Computed values

1. AuI (space group #63): PET-OMat-S+D3(BJ) (machine-learned potential) conventional cell volume (Z = 4) 262.6 Å³, volume per atom 32.82 Å³
2. CaHf2N3 (space group #164): r2SCAN unit cell volume (Z = 1) 74.76 Å³, volume per atom 12.46 Å³
3. FeRh3O6 (space group #146): r2SCAN+U unit cell volume (hexagonal axes) 315.3 Å³, number of atoms in the cell 30
4. CoNi2Ge4 (space group #166): GAM unit cell volume (hexagonal axes, 21 atoms) 309.2 Å³
5. Zr3O (space group R32): r2SCAN volume of the conventional unit cell (hexagonal axes) 862.6 Å³, number of atoms in the cell 48
6. VRu5Co4 (space group P4/mmm): PET-OMat-S (machine-learned potential) unit cell volume 127.8 Å³, number of formula units Z 1
7. rock-salt RbBr (space group #225): CHGNet 0.3.0 (machine-learned potential) volume of the conventional unit cell (Z = 4) 352.1 Å³
8. Zr2Si2TeSe (space group #99): MACE-MPA-0 (machine-learned potential) (remark: doubtful: it relaxed to a cell whose proportions differ from the given one's by over 8%) volume of the unit cell (6 atoms) 120.1 Å³
9. Ba2ZrReO6 (space group P4/mmm): r2SCAN unit cell volume 140.3 Å³, number of formula units Z 1
10. ThN2Br2 (space group Immm): rev-vdW-DF2 unit-cell volume (10 atoms) 250.0 Å³, volume per atom 25.00 Å³
11. In2AlSbAs2 (space group #44): PBEsol cell volume V (12 atoms) 341.2 Å³, volume per atom 28.44 Å³
12. GeSiO4 (space group Imm2): PBE unit cell volume 459.1 Å³, number of formula units Z 4